Calculated properties

orthorhombic Ti<sub>2</sub>IrCo<sub>5</sub> (space group Amm2) / GGA-PBEsol / average DOS within approximately ±0.2 eV of the Fermi level 1.357 states/eV per atom / G<sub>H</sub> 103.5 GPa / modulus of elasticity (Hill average) 272.8 GPa / polycrystalline Poisson's ratio ν (Hill average) 0.318 / polycrystalline longitudinal sound velocity 6.103 km s⁻¹ / transverse elastic wave velocity in the polycrystal 3.155 km s⁻¹